Calculated properties

When hexagonal Fe₃GaSi₂ [P6/mmm, #191] is calculated with DFT-PBEsol, the ΔEf is -0.38 eV/atom. We ran DFT-r2SCAN on orthorhombic Ce₂Ru₂Sn [Cmmm, #65] and found that its resistivity–mean free path product along the worst axis is 35.9 ×10⁻¹⁶ Ω m². When Y3PbC [Pm-3m] is calculated with DFT-r2SCAN, the reflectance at a wavelength of 450 nm is 38 %, the reflectance at a wavelength of 550 nm is 45 %, the reflectance at a wavelength of 633 nm is 46 % and the reflectance at a wavelength of 650 nm is 46 %. We ran HSE06 + spin-orbit coupling on holes in ZrGeO4 [I41/amd] and found that its thermopower at 900 K for a doping level of 1e+18 cm⁻³ is 858 uV/K, its thermopower at 900 K for a doping level of 1e+19 cm⁻³ is 659 uV/K, its thermopower at 900 K for a doping level of 1e+20 cm⁻³ is 461 uV/K and its thermopower at 900 K for a doping level of 1e+21 cm⁻³ is 265 uV/K. When Zn2FeWO6 [P1] is calculated with r²SCAN+U shifted to the HSE06 gap, the theoretical absorption onset energy minus bandgap is 0.14 eV, the E_onset (direct absorption, α = 10/μm) is 3.47 eV, the direct absorption coefficient at 589 nm is 0.43 per μm and the limiting efficiency of a 0.5-micrometre-thick solar cell based on the direct absorption spectrum is 17.1 %. When the Mo(In)–C(O) complex in bixbyite In₂O₃ is calculated with DFT-HSE06 (remark: the host may rearrange around C_O–Mo_In(+8); C_O–Mo_In(+8) may not be converged; C_O–Mo_In(+6) has rearranged away from the named sites; C_O–Mo_In(+6) may not be converged; the host may rearrange around C_O–Mo_In(+6); a level of C_O–Mo_In may be missing), the trap level Et − Ev (+8/+6) is 0.49 eV and the trap depth Ec − Et (+8/+6) is 2.11 eV. We ran r²SCAN+rVV10 on monoclinic Na₂ZnSiO₄ [Pc, #7] and found that its magnetic moment is 0.00 μ_B/atom. When monoclinic Mn₂RhSe₄ [C2/m, #12] (magnetic configuration: parallel) is calculated with DFT-r2SCAN, the density of states within about 0.4 eV of the Fermi energy is 0.429 states/eV per atom, the near-EF spin polarization is 47.02 % and the largest atomic spin magnetic moment is 4.153 μ_B. When Cu2VTeS3 [Cm] (-0.75% biaxial strain in the (001) plane) is calculated with r²SCAN+D3(BJ), the lowest Γ-point phonon frequency excluding acoustic modes (imaginary reported as negative) is 77.11 1/cm. When orthorhombic La₄FeSb₂Se₁₀ [Pbcm, #57] is calculated with r²SCAN+rVV10, the me* is 1.90 mₑ. When BN(0001) [P6₃/mmc] on a Pd₃P₂S₈(0001) [P3̄m1] substrate is calculated with r²SCAN+rVV10, the ideal work of separation is 0.13 J/m², the smallest cross-interface atomic separation is 3.15 Å and the interfacial dipole shift is -0.06 eV. We ran r²SCAN+rVV10 on trigonal TlPbSbCl₆ [P3̄1c, #163] and found that its conduction-band effective mass parallel to the ab plane is 0.63 mₑ and its electron effective mass along c is 1.1 mₑ. We ran WC on cubic Sc₆Al₂CO [Fm3̄m, #225] and found that its density of states within about 0.2 eV of the Fermi energy is 0.482 states/eV per atom. We ran DFT-r2SCAN on orthorhombic Sr₂GeO₄ [Fddd, #70] and found that its ΔEf is -2.72 eV/atom. We ran DFT-r2SCAN on hexagonal Y₃PtAg₂In₃ [P6̄2m, #189] and found that its imaginary part of the interband dielectric function at 3 eV is 10 and its imaginary part of the interband dielectric function at 5 eV is 7.6. We ran Boltzmann equation in the hybrid HSE06, with Sr's mass set to 137.3 on monoclinic SrMgCrF₇ [P2₁/c, #14] (temperature: 300, mass of: Sr, mass: 137.3) (remark: without scattering by spins) and found that its κL along b at room temperature (BTE, HSE06, one element's mass modified) is 1.13 W/m·K and its lattice thermal conductivity along the c axis at room temperature (BTE, HSE06) with the atomic mass of one element altered is 1.37 W/m·K.